DFT results

CaYPt₂ in Fm3̄m | PBEsol | density of electronic states g(E) within roughly 0.2 eV on either side of the Fermi level 0.418 states/eV per atom | average Fermi velocity 8.296 10⁵ m/s | direction-averaged Drude plasma frequency 6.489 eV | ρ_0λ averaged over transport directions 10.43 10⁻¹⁶ Ω m²